Simulation summary

## layered LiCoO2 (R-3m)
r2SCAN+U+rVV10 results
unit cell volume (hexagonal axes, Z = 3): 94.56 Å³

## Ga7P5Sb2 (R3m)
DFT (r2SCAN) results
unit cell volume (hexagonal axes, 42 atoms): 947.2 Å³

## AgCd2InS4 (silver cadmium indium sulfide) (Pmn21)
r2SCAN+rVV10 results
unit cell volume (16 atoms): 394.7 Å³

## CaZn3(CO3)4 (R32)
DFT (r2SCAN) results
unit cell volume (hexagonal axes, 60 atoms): 613.8 Å³
volume per atom: 10.23 Å³

## NiGe (nickel germanide) (P6/mmm)
PET-OMat-S (machine-learned potential) results
volume of the conventional unit cell (6 atoms): 86.13 Å³
volume per atom: 14.35 Å³

## sylvanite AgAuTe4
DFT-PBE results
unit cell volume: 353.4 Å³
number of atoms in the cell: 12

## Hg3Se2Cl2 (I213)
r2SCAN+rVV10 results
cell volume V: 743.1 Å³
number of atoms in the cell: 28
volume per atom: 26.54 Å³

## Fe2Rh5Ga (Pbam)
DFT (r2SCAN) results
unit cell volume (Z = 2): 217.0 Å³
volume per atom: 13.56 Å³

## In-Pt-Pd compound InPtPd2 (P4/mmm)
optB88-vdW results
unit-cell volume: 66.57 Å³
number of formula units Z: 1
volume per atom: 16.64 Å³

## HfMoN2 (hafnium molybdenum nitride) (P-6)
DFT-PBE results
cell volume V (12 atoms): 141.1 Å³

## Zn-In compound ZnIn8 (I4/mmm)
PET-OMAD-S (machine-learned potential) results
unit cell volume (18 atoms): 439.7 Å³

## Ba5MgS6 (barium magnesium sulfide) (C2/m)
DFT-PBEsol results
unit cell volume (24 atoms): 704.3 Å³
volume per atom: 29.35 Å³

## Ba2Lu2Be2O7 (barium lutetium beryllium oxide) (R-3m)
DFT-PBE results
conventional cell volume (hexagonal axes, Z = 3): 799.5 Å³
volume per atom: 20.50 Å³

## B2 HfRu
PET-OMat (a learned potential that was trained on PBE), at its own relaxed structure and not DFT's results
conventional cell volume (Z = 1): 34.08 Å³

## MgNi5As4 (magnesium nickel arsenide) (Amm2)
r2SCAN+rVV10 results
unit cell volume (20 atoms): 285.8 Å³

## Zr-Cu compound Zr2Cu (C2/m)
DFT (r2SCAN) results
unit cell volume (Z = 4): 233.8 Å³

## 1T-CrTe2
DFT (LDA) results
cell volume V (3 atoms): 70.11 Å³

## Pb3SnTe4 (P4/mmm)
DFT (r2SCAN) results
cell volume V (8 atoms): 274.4 Å³
volume per atom: 34.30 Å³

## Na2InBiCl6 (R3)
DFT (LDA) results
unit cell volume (hexagonal axes): 776.8 Å³
number of atoms in the cell: 30

## MgCoSb (magnesium cobalt antimonide) (F-43m)
PET-OMat-S (machine-learned potential) results
unit-cell volume (Z = 4): 222.6 Å³

## Nb3NiZn (I4mm)
PET-OMAD-S (machine-learned potential) results
unit cell volume: 154.0 Å³
number of formula units Z: 2
volume per atom: 15.40 Å³

## SbAsTe2Se (R3m)
r2SCAN+D4 results
unit cell volume (hexagonal axes, 15 atoms): 431.2 Å³

## low-temperature monoclinic BiPO4
r2SCAN+rVV10 results
unit cell volume (Z = 4): 293.0 Å³

## TiNb2N4 (titanium niobium nitride) (P63/mmc)
DFT (r2SCAN) results
unit cell volume (14 atoms): 142.4 Å³

## Ag2GaAlS4 (silver gallium aluminum sulfide) (I-4)
hybrid DFT (HSE06) results
volume of the unit cell: 345.1 Å³
number of formula units Z: 2

## Pb2AlNbO6 (lead aluminum niobium oxide) (Pmm2)
hybrid DFT (HSE06) results
volume of the unit cell (10 atoms): 122.5 Å³
volume per atom: 12.25 Å³

## AuCuBi2O2S2 (P-4m2)
r2SCAN+D3(BJ) results
volume of the conventional unit cell: 133.6 Å³
number of formula units Z: 1

## La-Au-Ga compound La3Au2Ga2 (C2/m)
DFT (r2SCAN) results
unit cell volume: 375.7 Å³
number of formula units Z: 2

## BSeCl (Amm2)
r2SCAN+rVV10 results
volume of the unit cell: 144.1 Å³
number of atoms in the cell: 6
volume per atom: 24.02 Å³

## Co2Si (cobalt silicide) (Pnma)
optB88-vdW results
unit cell volume (12 atoms): 127.9 Å³
volume per atom: 10.66 Å³

## EuMg2Ag (Cmcm)
DFT-PBEsol results
unit cell volume: 391.6 Å³
number of formula units Z: 4

## Pd6Au2Si (palladium gold silicide) (Amm2)
DFT (r2SCAN) results
cell volume (18 atoms): 278.1 Å³
volume per atom: 15.45 Å³